At the r²SCAN level, Cs$_3$Ta(O$_2$)$_4$ [I$\bar{4}$2m, #121] shows an rms thermal displacement of Cs atoms parallel to c at 298 K of 0.178 angstrom, a u$_{rms}$,⊥c(Cs, 298 K) of 0.151 angstrom, an rms thermal displacement of Ta atoms parallel to c at 298 K of 0.112 angstrom, a u$_{rms}$,⊥c(Ta, 298 K) of 0.112 angstrom, an rms thermal displacement of O atoms parallel to c at 298 K of 0.152 angstrom and a u$_{rms}$,⊥c(O, 298 K) of 0.151 angstrom.
At the r²SCAN+U level, CrZrO$_4$ [P2/c, #13] shows an O rms displacement from equilibrium along a, ⟨u_a²⟩^(1/2), at 298 K of 0.069 angstrom, an rms displacement u$_{rms}$ of O along [010] at T = 298 K of 0.068 angstrom and an rms thermal displacement of O atoms parallel to c at 298 K of 0.069 angstrom.
According to r²SCAN, Ti2Si [I4/mcm] has an rms thermal displacement of Ti atoms parallel to c at 298 K of 0.064 angstrom, a u$_{rms}$,⊥c(Ti, 298 K) of 0.062 angstrom, an rms thermal displacement of Si atoms parallel to c at 298 K of 0.057 angstrom and a u$_{rms}$,⊥c(Si, 298 K) of 0.064 angstrom.
According to r²SCAN+rVV10, MnThTe3 [Cmcm] has a Mn rms displacement from equilibrium along a, ⟨u_a²⟩^(1/2), at 298 K of 0.159 angstrom, an rms displacement u$_{rms}$ of Mn along [010] at T = 298 K of 0.141 angstrom, an rms thermal displacement of Mn atoms parallel to c at 298 K of 0.110 angstrom, a Th rms displacement from equilibrium along a, ⟨u_a²⟩^(1/2), at 298 K of 0.079 angstrom, an rms displacement u$_{rms}$ of Th along [010] at T = 298 K of 0.104 angstrom and an rms thermal displacement of Th atoms parallel to c at 298 K of 0.092 angstrom.
According to r²SCAN, NaSrP3O9 [P-1] has a P rms displacement from equilibrium along a, ⟨u_a²⟩^(1/2), at 298 K of 0.075 angstrom, an rms displacement u$_{rms}$ of P along [010] at T = 298 K of 0.088 angstrom, an rms thermal displacement of P atoms parallel to c at 298 K of 0.083 angstrom, an O rms displacement from equilibrium along a, ⟨u_a²⟩^(1/2), at 298 K of 0.104 angstrom, an rms displacement u$_{rms}$ of O along [010] at T = 298 K of 0.116 angstrom and an rms thermal displacement of O atoms parallel to c at 298 K of 0.108 angstrom.
According to r²SCAN, CuGeO$_3$ [R$\bar{3}$, #148] has an rms thermal displacement of Cu atoms parallel to c at 298 K of 0.081 angstrom, a u$_{rms}$,⊥c(Cu, 298 K) of 0.093 angstrom, an rms thermal displacement of Ge atoms parallel to c at 298 K of 0.081 angstrom, a u$_{rms}$,⊥c(Ge, 298 K) of 0.084 angstrom, an rms thermal displacement of O atoms parallel to c at 298 K of 0.099 angstrom and a u$_{rms}$,⊥c(O, 298 K) of 0.114 angstrom.
At the r²SCAN level, TbBi$_2$O$_4$Cl [P4/mmm, #123] shows an rms thermal displacement of Tb atoms parallel to c at 298 K of 0.087 angstrom, a u$_{rms}$,⊥c(Tb, 298 K) of 0.069 angstrom, an rms thermal displacement of Bi atoms parallel to c at 298 K of 0.077 angstrom, a u$_{rms}$,⊥c(Bi, 298 K) of 0.074 angstrom, an rms thermal displacement of O atoms parallel to c at 298 K of 0.094 angstrom and a u$_{rms}$,⊥c(O, 298 K) of 0.078 angstrom.
At the r²SCAN level, LaYCu2O2S2 [P4mm] shows an rms thermal displacement of O atoms parallel to c at 298 K of 0.093 angstrom, a u$_{rms}$,⊥c(O, 298 K) of 0.075 angstrom, an rms thermal displacement of S atoms parallel to c at 298 K of 0.093 angstrom and a u$_{rms}$,⊥c(S, 298 K) of 0.098 angstrom.
According to r²SCAN+U, ZnFeIrO$_6$ [P$\bar{3}$1c, #163] has an rms thermal displacement of Zn atoms parallel to c at 298 K of 0.092 angstrom, a u$_{rms}$,⊥c(Zn, 298 K) of 0.093 angstrom, an rms thermal displacement of Fe atoms parallel to c at 298 K of 0.082 angstrom, a u$_{rms}$,⊥c(Fe, 298 K) of 0.073 angstrom, an rms thermal displacement of Ir atoms parallel to c at 298 K of 0.072 angstrom and a u$_{rms}$,⊥c(Ir, 298 K) of 0.065 angstrom.
According to r²SCAN+rVV10, K$_2$AgAuTe$_2$ [P$\bar{6}$m2, #187] has an rms thermal displacement of Te atoms parallel to c at 298 K of 0.162 angstrom and a u$_{rms}$,⊥c(Te, 298 K) of 0.107 angstrom.
According to r²SCAN+U, NiWO$_4$ [C2/m, #12] has a Ni rms displacement from equilibrium along a, ⟨u_a²⟩^(1/2), at 298 K of 0.067 angstrom, an rms displacement u$_{rms}$ of Ni along [010] at T = 298 K of 0.069 angstrom, an rms thermal displacement of Ni atoms parallel to c at 298 K of 0.066 angstrom, a W rms displacement from equilibrium along a, ⟨u_a²⟩^(1/2), at 298 K of 0.061 angstrom, an rms displacement u$_{rms}$ of W along [010] at T = 298 K of 0.060 angstrom and an rms thermal displacement of W atoms parallel to c at 298 K of 0.058 angstrom.
At the r²SCAN+rVV10 level, Y3In3ZrTe8 [R-3m] shows an rms thermal displacement of Y atoms parallel to c at 298 K of 0.115 angstrom, a u$_{rms}$,⊥c(Y, 298 K) of 0.099 angstrom, an rms thermal displacement of In atoms parallel to c at 298 K of 0.142 angstrom, a u$_{rms}$,⊥c(In, 298 K) of 0.151 angstrom, an rms thermal displacement of Zr atoms parallel to c at 298 K of 0.109 angstrom and a u$_{rms}$,⊥c(Zr, 298 K) of 0.106 angstrom.
According to r²SCAN, M-type LuTaO4 [C2/c] has an O rms displacement from equilibrium along a, ⟨u_a²⟩^(1/2), at 298 K of 0.077 angstrom, an rms displacement u$_{rms}$ of O along [010] at T = 298 K of 0.074 angstrom and an rms thermal displacement of O atoms parallel to c at 298 K of 0.077 angstrom.
According to r²SCAN, PbAc3Ga5O14 [P321] has an rms thermal displacement of O atoms parallel to c at 298 K of 0.096 angstrom and a u$_{rms}$,⊥c(O, 298 K) of 0.107 angstrom.
According to r²SCAN, AgInF$_4$ [P2$_1$/c, #14] has a F rms displacement from equilibrium along a, ⟨u_a²⟩^(1/2), at 298 K of 0.159 angstrom, an rms displacement u$_{rms}$ of F along [010] at T = 298 K of 0.155 angstrom and an rms thermal displacement of F atoms parallel to c at 298 K of 0.152 angstrom.
According to r²SCAN, Na5InS4 [P21/m] has a Na rms displacement from equilibrium along a, ⟨u_a²⟩^(1/2), at 298 K of 0.172 angstrom, an rms displacement u$_{rms}$ of Na along [010] at T = 298 K of 0.163 angstrom, an rms thermal displacement of Na atoms parallel to c at 298 K of 0.161 angstrom, an In rms displacement from equilibrium along a, ⟨u_a²⟩^(1/2), at 298 K of 0.119 angstrom, an rms displacement u$_{rms}$ of In along [010] at T = 298 K of 0.121 angstrom and an rms thermal displacement of In atoms parallel to c at 298 K of 0.123 angstrom.
According to r²SCAN+rVV10, Cr$_2$TiTe$_4$ [C2/m, #12] has a Te rms displacement from equilibrium along a, ⟨u_a²⟩^(1/2), at 298 K of 0.092 angstrom, an rms displacement u$_{rms}$ of Te along [010] at T = 298 K of 0.086 angstrom and an rms thermal displacement of Te atoms parallel to c at 298 K of 0.086 angstrom.
At the r²SCAN+U level, Cs$_2$VF$_4$ [I4/mmm, #139] shows an rms thermal displacement of Cs atoms parallel to c at 298 K of 0.122 angstrom, a u$_{rms}$,⊥c(Cs, 298 K) of 0.118 angstrom, an rms thermal displacement of V atoms parallel to c at 298 K of 0.099 angstrom, a u$_{rms}$,⊥c(V, 298 K) of 0.083 angstrom, an rms thermal displacement of F atoms parallel to c at 298 K of 0.124 angstrom and a u$_{rms}$,⊥c(F, 298 K) of 0.121 angstrom.
According to r²SCAN, PbBiO2Cl [Cmcm] has a Pb rms displacement from equilibrium along a, ⟨u_a²⟩^(1/2), at 298 K of 0.100 angstrom, an rms displacement u$_{rms}$ of Pb along [010] at T = 298 K of 0.099 angstrom, an rms thermal displacement of Pb atoms parallel to c at 298 K of 0.100 angstrom, a Bi rms displacement from equilibrium along a, ⟨u_a²⟩^(1/2), at 298 K of 0.095 angstrom, an rms displacement u$_{rms}$ of Bi along [010] at T = 298 K of 0.092 angstrom and an rms thermal displacement of Bi atoms parallel to c at 298 K of 0.088 angstrom.
At the r²SCAN level, Cs$_2$NaMn(CN)$_6$ [P2$_1$/c, #14] shows a Cs rms displacement from equilibrium along a, ⟨u_a²⟩^(1/2), at 298 K of 0.217 angstrom, an rms displacement u$_{rms}$ of Cs along [010] at T = 298 K of 0.206 angstrom, an rms thermal displacement of Cs atoms parallel to c at 298 K of 0.203 angstrom, a Na rms displacement from equilibrium along a, ⟨u_a²⟩^(1/2), at 298 K of 0.164 angstrom, an rms displacement u$_{rms}$ of Na along [010] at T = 298 K of 0.157 angstrom and an rms thermal displacement of Na atoms parallel to c at 298 K of 0.147 angstrom.
At the r²SCAN level, RbOH [Cmc2$_1$, #36] shows a Rb rms displacement from equilibrium along a, ⟨u_a²⟩^(1/2), at 298 K of 0.142 angstrom, an rms displacement u$_{rms}$ of Rb along [010] at T = 298 K of 0.170 angstrom, an rms thermal displacement of Rb atoms parallel to c at 298 K of 0.141 angstrom, an O rms displacement from equilibrium along a, ⟨u_a²⟩^(1/2), at 298 K of 0.171 angstrom, an rms displacement u$_{rms}$ of O along [010] at T = 298 K of 0.181 angstrom and an rms thermal displacement of O atoms parallel to c at 298 K of 0.149 angstrom.
According to r²SCAN, Cs$_2$LiLa(BO$_3$)$_2$ [Pbcm, #57] has a La rms displacement from equilibrium along a, ⟨u_a²⟩^(1/2), at 298 K of 0.079 angstrom, an rms displacement u$_{rms}$ of La along [010] at T = 298 K of 0.088 angstrom, an rms thermal displacement of La atoms parallel to c at 298 K of 0.086 angstrom, a B rms displacement from equilibrium along a, ⟨u_a²⟩^(1/2), at 298 K of 0.098 angstrom, an rms displacement u$_{rms}$ of B along [010] at T = 298 K of 0.100 angstrom and an rms thermal displacement of B atoms parallel to c at 298 K of 0.096 angstrom.
According to r²SCAN, Zn2PtO4 [Imma] has an O rms displacement from equilibrium along a, ⟨u_a²⟩^(1/2), at 298 K of 0.077 angstrom, an rms displacement u$_{rms}$ of O along [010] at T = 298 K of 0.069 angstrom and an rms thermal displacement of O atoms parallel to c at 298 K of 0.074 angstrom.
According to r²SCAN+U, FeOF [Pnma, #62] has a F rms displacement from equilibrium along a, ⟨u_a²⟩^(1/2), at 298 K of 0.089 angstrom, an rms displacement u$_{rms}$ of F along [010] at T = 298 K of 0.093 angstrom and an rms thermal displacement of F atoms parallel to c at 298 K of 0.093 angstrom.
At the r²SCAN level, LaSiO3F [P-62c] shows an rms thermal displacement of F atoms parallel to c at 298 K of 0.115 angstrom and a u$_{rms}$,⊥c(F, 298 K) of 0.092 angstrom.
According to r²SCAN, kröhnkite-type Na$_2$Cd(SeO$_4$)$_2$·2H$_2$O has a H rms displacement from equilibrium along a, ⟨u_a²⟩^(1/2), at 298 K of 0.186 angstrom, an rms displacement u$_{rms}$ of H along [010] at T = 298 K of 0.164 angstrom, an rms thermal displacement of H atoms parallel to c at 298 K of 0.188 angstrom, a Se rms displacement from equilibrium along a, ⟨u_a²⟩^(1/2), at 298 K of 0.105 angstrom, an rms displacement u$_{rms}$ of Se along [010] at T = 298 K of 0.106 angstrom and an rms thermal displacement of Se atoms parallel to c at 298 K of 0.098 angstrom.